First-principles data

Zr₆CrAl₂ (space group #189) / r2SCAN / volume of the conventional unit cell 188.6 Å³ / number of formula units Z 1
LaF3 (space group P63/mmc) / r2SCAN / volume of the conventional unit cell 110.0 Å³ / number of atoms in the cell 8
cubic antiperovskite Ba₃BiN / r2SCAN+rVV10 / volume of the conventional unit cell (Z = 1) 167.4 Å³ / volume per atom 33.48 Å³
Hf3Si3N8 (space group Pm) / PBEsol / volume of the conventional unit cell 183.4 Å³ / number of formula units Z 1
BaAgO₂ (space group #65) / MACE-MPA-0 (machine-learned potential) / volume of the conventional unit cell (Z = 4) 296.3 Å³
TiMoN (space group #109) / PBEsol / volume of the conventional unit cell 141.9 Å³ / number of atoms in the cell 12
ZnGaSnP₃ (space group #20) / HSE06 / volume of the conventional unit cell 527.0 Å³ / number of atoms in the cell 24 / volume per atom 21.96 Å³
Ti₄C (space group #11) / r2SCAN / volume of the conventional unit cell (Z = 2) 150.0 Å³
Ta₇Fe₉Sb₈ (space group #216) / r2SCAN / volume of the conventional unit cell 1648 Å³ / number of atoms in the cell 96 / volume per atom 17.17 Å³
Sr₃PuO₆ (space group #148) / r2SCAN / volume of the conventional unit cell (hexagonal axes) 1037 Å³ / number of formula units Z 6 / volume per atom 17.28 Å³
TiPdGe (space group #189) / PET-OMat-S (machine-learned potential) / volume of the conventional unit cell (Z = 3) 142.7 Å³ / volume per atom 15.86 Å³
ordered In₀.₄Al₀.₆As₀.₆Sb₀.₄ (space group #119) / HSE06 / volume of the conventional unit cell 551.5 Å³ / number of atoms in the cell 20
rock salt rubidium bromide (space group #225) / PBE / volume of the conventional unit cell (Z = 4) 345.6 Å³
Ti3V5C4 (space group P3m1) / PET-OMat-S (machine-learned potential) / volume of the conventional unit cell (12 atoms) 139.3 Å³
V₂Se₅ (space group #59) / HSE06+D3 / volume of the conventional unit cell (Z = 2) 408.7 Å³
Rb3YNp2Se6 (space group C2/m) / r2SCAN+rVV10 / volume of the conventional unit cell 754.3 Å³ / number of formula units Z 2
K₃BaMgSi (space group #164) / r2SCAN / volume of the conventional unit cell 664.9 Å³ / number of atoms in the cell 12
Zr₃Si₂ (space group #127) / LDA / volume of the conventional unit cell 178.1 Å³ / number of formula units Z 2
BaVO₃ (space group #194) / r2SCAN+U / volume of the conventional unit cell 137.5 Å³ / number of atoms in the cell 10
Ti (titanium) (space group #191) / rev-vdW-DF2 / volume of the conventional unit cell 50.36 Å³ / number of atoms in the cell 3
cubic cadmium selenide (space group #216) / CHGNet 0.3.0 (machine-learned potential) / volume of the conventional unit cell 239.0 Å³ / number of atoms in the cell 8 / volume per atom 29.88 Å³
CsRb3Pt2Sb4 (space group Amm2) / r2SCAN / volume of the conventional unit cell 741.9 Å³ / number of atoms in the cell 20
MoAg (space group #51) / LDA / volume of the conventional unit cell 61.72 Å³ / number of formula units Z 2
MgPd₆Al₈ (space group #148) / r2SCAN / volume of the conventional unit cell (hexagonal axes) 725.8 Å³ / number of formula units Z 3
K₃ScH₅F (space group #1) / HSE06 / volume of the conventional unit cell (Z = 1) 181.6 Å³
ZrHf₃O₈ (space group #12) / MACE-MPA-0 (machine-learned potential) / volume of the conventional unit cell 693.1 Å³ / number of formula units Z 4 / volume per atom 14.44 Å³
CrSe (chromium(II) selenide) (space group #194) / BLYP / volume of the conventional unit cell 77.19 Å³ / number of atoms in the cell 4
6H-BaRuO3 (space group P63/mmc) / r2SCAN / volume of the conventional unit cell (30 atoms) 403.8 Å³
TaSnS₂ (space group #194) / MACE-MPA-0 (machine-learned potential) / volume of the conventional unit cell 172.4 Å³ / number of atoms in the cell 8 / volume per atom 21.56 Å³
Hf₄NbMoC₆ (space group #12) / MACE-MPA-0 (machine-learned potential) / volume of the conventional unit cell (24 atoms) 287.0 Å³ / volume per atom 11.96 Å³
CeFe₃Al₂ (space group #65) / r2SCAN / volume of the conventional unit cell (Z = 2) 196.2 Å³
Sr6FeRh3O12 (space group R32) / r2SCAN+U / volume of the conventional unit cell (hexagonal axes) 881.1 Å³ / number of atoms in the cell 66 / volume per atom 13.35 Å³